KB3C in Pnma, no. 62
functional: HSE06
computed band gap: 1.6 eV

RbBiOSe in P4/nmm
functional: an optimally tuned hybrid with spin-orbit coupling
computed band gap: 1.0 eV

Ga2Se3 in C2/m
functional: HSE06
computed band gap: 0.2 eV
experiment: Ga2Se3 (phase not stated): band gap = 1.9 eV

ordered In0.5Ga0.5Se in P6_3mc, no. 186
functional: HSE06
computed band gap: 1.2 eV

Cs2VOCl5 in I4mm, no. 107
functional: HSE06
computed band gap: 2.1 eV

ordered Cd0.25Zn0.75Se0.5Te0.5 in Pm, no. 6, +2.4% biaxial strain parallel to (001), zero out-of-plane strain
functional: PBEsol
computed band gap: 0.5 eV

antifluorite Li2Se, 2 GPa
functional: GW (G0W0 from PBEsol)
computed band gap: 4.3 eV

Ba3ZnS4 in P2_1/m, no. 11
functional: HSE06
computed band gap: 3.0 eV